Crystal & Space group & Case & Functional & Remark & Result \\
\hline
RbU2O5F & P4/mmm & - & r²SCAN+U & - & volume 17.9 Å³/atom \\
D022 HfAl3 (112) surface & I4/mmm & HfAl3-terminated, with HfAl3 beneath & r²SCAN & - & tensile surface stress averaged over directions 1.1 N/m \\
Ba2ZnTeO6 & Fm-3m & - & r²SCAN + spin-orbit coupling & - & valence split off energy 0.018 eV; valence spin splitting 0.00 meV; valence spin splitting coefficient α 0.00 eV Å; conduction spin splitting 0.00 meV; conduction spin splitting coefficient α 0.00 eV Å \\
YGeF7 & P21 & - & r²SCAN & - & volume 13.3 Å³/atom \\
ScNbSe4 (scandium niobium selenide) & P3 & - & r²SCAN+rVV10 & - & density 5.21 g/cm³; energy above competing phases 60 meV/atom; cohesive energy 4.91 eV/atom; states at Fermi level 0.16 per eV per atom \\
La5Si3O & I4/mcm & - & r²SCAN & - & density 5.62 g/cm³; energy above competing phases 18 meV/atom; cohesive energy 5.32 eV/atom; states at Fermi level 0.68 per eV per atom \\
Au4CuSn3 intermetallic & Pmm2 & - & PET-MAD-S 1.6 (machine-learned potential) & - & formation energy -0.01 eV/atom \\
WCo4 & I4/m & - & HISS & - & calculated band gap 0.00 eV \\
Sr3Se2Br2 & R-3m & Sr-site Rb & the study of a defect (r²SCAN+rVV10, along one configuration coordinate) & - & room-temperature width of the acceptor's emission band 0.40 eV; defect's Huang-Rhys factor 31.2 \\
AlTaO4 (aluminum tantalum oxide) & C2/m & - & r²SCAN & - & highest phonon frequency 1054 cm-1; highest longitudinal phonon frequency at gamma 1054 cm-1; mean phonon frequency 432 cm-1; Debye temperature of the mean phonon frequency 829 K; widest phonon gap 13 cm-1; zero point energy 80.4 meV/atom \\
Ti8MoBi2 intermetallic & C2/m & - & r²SCAN & - & largest spin moment within a sphere 1.01 μB \\
KEu4F10 & I4/m & - & r²SCAN & - & magnetisation 1.30 T; spin polarisation at Fermi level 100 % \\
bixbyite In2O3 & Ia-3 & Co on In's site, site 8a at 0 0 0, in the growth that favours it most & r²SCAN with HSE06 band edges & further charges may be stable & formation energy with Fermi level in mid gap 0.78 eV \\
TlPdTeO6 & P-31c & - & r²SCAN & - & electrons per atom (filled shells, Te 5s) 0.8; band centre from the Fermi level (filled shells, Te 5s) -11.17 eV; electrons per atom (filled shells, Te 5p) 1.3; band centre from the Fermi level (filled shells, Te 5p) -7.05 eV; electrons per atom (filled shells, O 2p) 4.9; band centre from the Fermi level (filled shells, O 2p) -4.52 eV \\
NbPd6In intermetallic & P4/mmm & - & r²SCAN & - & elastic constant (C11) 267 GPa; elastic constant (C12) 145 GPa; elastic constant (C13) 143 GPa; elastic constant (C33) 255 GPa; elastic constant (C44) 92.7 GPa; elastic constant (C66) 105 GPa \\
BeSnO3 (beryllium tin oxide) & R-3c & (10-14) surface & r²SCAN & - & surface energy 1.34 J/m2 \\
Heusler Rh2CuSn & Fm-3m & - & r²SCAN & - & phonon energy below which half of the resistivity at 77 K lies 14 meV \\
inverse spinel Zn2SnO4 & P4122 & O-site Cl, 8d site (0.01, 0.26, 0.76), growth conditions most favorable to the defect & r²SCAN with HSE06 band edges & - & formation energy with Fermi level at valence band top (charge +1) -1.51 eV; formation energy with Fermi level at valence band top (charge 0) 1.72 eV \\
Fm-3m Pd(100) grown on Pmn21 Cu2HgSiSe4(010) & - & - & r²SCAN+rVV10 & this method failed a lab check: work of separation & work of separation 1.63 J/m² \\
tetragonal Tm2Ge2O7 & - & temperature: 600 K & r²SCAN & - & lattice thermal conductivity within one 100 nm grain (a) 1.9 W/(m K); lattice thermal conductivity within one 100 nm grain (b) 1.9 W/(m K); lattice thermal conductivity within one 100 nm grain (c) 2.3 W/(m K) \\
RbV2AsO8 & P-3 & - & r²SCAN & - & electron mass (in the ab plane) 2.4 m_e; electron mass (along c) 16 m_e \\
BaZn4Sn12 intermetallic & Im-3 & - & r²SCAN & - & states at the Fermi level 0.41 per eV per atom \\
Ba2GaSnSe5 (barium gallium tin selenide) & Cmc21 & - & HSE06 & - & calculated band gap with spin-orbit coupling 0.00 eV \\
InO (indium oxide) & I4/mmm & O monovacancy & r²SCAN with HSE06 band edges & further charges may be stable & zero phonon line (hole capture at charge 0) 1.35 eV; relaxation energy (hole capture at charge 0) 0.56 eV; mean phonon energy (hole capture at charge 0) 30 meV; lower bound on the Huang Rhys factor (hole capture at charge 0) 18.3; classical barrier to nonradiative capture (hole capture at charge 0) 0.28 eV; emission peak if radiative (hole capture at charge 0) 0.79 eV \\